Computed values

- K2NiF4-type Ca₂O₄Si, calcium-site iron (FeCa): hybrid DFT (HSE06) (+1/0) defect level above the top of the valence band 2.01 eV, (+1/0) defect level below the bottom of the conduction band 4.12 eV, (0/-1) defect level above the top of the valence band 4.62 eV, (0/-1) defect level below the bottom of the conduction band 1.50 eV, (-1/-2) defect level above the top of the valence band 6.11 eV, (-1/-2) defect level below the bottom of the conduction band 0.01 eV
- Au₂S₂Sr (space group I4₁/amd), sulfur-site phosphorus (PS): r²SCAN+rVV10 with HSE06 band edges (+1/0) defect level above the top of the valence band 0.51 eV, (+1/0) defect level below the bottom of the conduction band 1.92 eV, (0/-1) defect level above the top of the valence band 0.97 eV, (0/-1) defect level below the bottom of the conduction band 1.45 eV
- pyrochlore-type La₂O₇Zr₂, lanthanum-site magnesium (MgLa): DD-RSH-CAM (+2/+1) defect level above the top of the valence band 1.45 eV, (+2/+1) defect level below the bottom of the conduction band 5.28 eV, (+1/0) defect level above the top of the valence band 1.62 eV, (+1/0) defect level below the bottom of the conduction band 5.11 eV, (0/-1) defect level above the top of the valence band 1.70 eV, (0/-1) defect level below the bottom of the conduction band 5.02 eV
- O₆S₂Sn (space group P2₁/c), tin-site antimony (SbSn): hybrid DFT (HSE06) (+1/-1) defect level above the top of the valence band 2.35 eV, (+1/-1) defect level below the bottom of the conduction band 2.03 eV
- GeO₅Pb₃ (space group P2₁), germanium self-interstitial (Geᵢ): hybrid DFT (HSE06) (remark: further charges may be stable) (+4/+2) defect level above the top of the valence band 1.59 eV, (+4/+2) defect level below the bottom of the conduction band 1.71 eV, (+2/0) defect level above the top of the valence band 2.42 eV, (+2/0) defect level below the bottom of the conduction band 0.89 eV
- Ca₂O₄Sn (space group Pbam), tin self-interstitial (Snᵢ): hybrid DFT (HSE06) (remark: further charges may be stable) (+4/+3) defect level above the top of the valence band 2.63 eV, (+4/+3) defect level below the bottom of the conduction band 1.90 eV, (+3/+2) defect level above the top of the valence band 2.64 eV, (+3/+2) defect level below the bottom of the conduction band 1.89 eV, (+2/+1) defect level above the top of the valence band 3.35 eV, (+2/+1) defect level below the bottom of the conduction band 1.18 eV
- amorphous Ta2O5, interstitial Al, mean over sites: hybrid DFT (HSE06) (remark: this method failed its lab check; a learned potential made the glass; the carrier often lies away from the defect) (+3/+2) defect level above the top of the valence band 4.27 eV, (+3/+2) defect level below the bottom of the conduction band 0.62 eV, (+2/+1) defect level above the top of the valence band 4.07 eV, (+2/+1) defect level below the bottom of the conduction band 0.82 eV, (+3/+1) defect level above the top of the valence band 4.17 eV, (+3/+1) defect level below the bottom of the conduction band 0.72 eV
- alpha-I₂Zr, iodine vacancy (VI), Wyck. 2e, frac. coords [0.1, 0.25, 0.11]: hybrid DFT (HSE06) (+1/0) defect level above the top of the valence band 0.12 eV, (+1/0) defect level below the bottom of the conduction band 0.53 eV
- Bi₁₀Mo₃O₂₄ (space group C2), bismuth-site tin (SnBi), Wyckoff site 4c, atomic coordinates 0.24, 0.48, 0.81: r²SCAN with HSE06 band edges (+1/-1) defect level above the top of the valence band 2.11 eV, (+1/-1) defect level below the bottom of the conduction band 1.71 eV
- ordered Cd₀.₂Zn₀.₈Te₀.₈Se₀.₂ (space group Imm2), tellurium-site nitrogen (NTe), 4d site at (0, 0.3, 0.28): hybrid DFT (HSE06) (0/-1) defect level above the top of the valence band 0.04 eV, (0/-1) defect level below the bottom of the conduction band 1.98 eV
- As₂SSe₂ (space group C2/m), sulfur vacancy (VS): DD-RSH-CAM (remark: further charges may be stable; From another starting structure this defect rearranged the whole cell, so a lower form exists, its energies are upper limits, and its levels may be wrong) (+2/0) defect level above the top of the valence band 0.51 eV, (+2/0) defect level below the bottom of the conduction band 0.52 eV
- beta-Si3N4 (space group P63/m), P on Si's site: hybrid DFT (HSE06) (+1/-1) defect level above the top of the valence band 4.06 eV, (+1/-1) defect level below the bottom of the conduction band 1.71 eV, (-1/-3) defect level above the top of the valence band 5.02 eV, (-1/-3) defect level below the bottom of the conduction band 0.74 eV